Computed values

PBEsol gives Cu2Rb2STe (Amm2, orthorhombic) a volume of 33.4 Å³/atom. r²SCAN gives Pd3YLa (Cmcm, orthorhombic) a colour CIELAB (L*) of 74, a colour CIELAB (a*) of -2, a colour CIELAB (b*) of -3 and a colour CIELAB (C*) of 4. r²SCAN predicts that SrVRuAs2 (I-4m2) (remark: With all its spins parallel, the crystal lies 24 meV per spin above this order in r2SCAN, which is far more than in the model. So its spins don't follow the model, and none of these values can be relied on) has a Curie Weiss temperature of 224 K. r²SCAN with HSE06 band edges gives Sr vacancy in SrNb2O6 (P21/c) a transition level above valence band (+4/+3) of 0.32 eV, a transition level below conduction band (+4/+3) of 4.21 eV, a transition level above valence band (+3/+2) of 1.06 eV, a transition level below conduction band (+3/+2) of 3.48 eV, a transition level above valence band (+2/+1) of 1.24 eV and a transition level below conduction band (+2/+1) of 3.29 eV. r²SCAN predicts that FeSr3SbO7 (I4mm, tetragonal) has a mean spins with what they induce (Fe) of 4.73 μB. r²SCAN gives Pd6FeTi (P63/mmc, hexagonal) a largest atomic moment of 3.61 μB, a magnetisation of 0.43 T, a size of the spin polarisation at Fermi level of 48 % and a lead of parallel spins over the best other order of 8 meV per magnetic atom. PBEsol gives Fe2CsP2 (I4/mmm, tetragonal) (lattice parameters set to CsFe2As2 values) an elastic Debye temperature of 257.6 K. r²SCAN+SOC gives Cs2BaI2Cl2 (I4/mmm) a valence spin splitting of 0.00 meV, a valence spin splitting coefficient α of 0.00 eV Å, a conduction spin splitting of 0.00 meV and a conduction spin splitting coefficient α of 0.00 eV Å.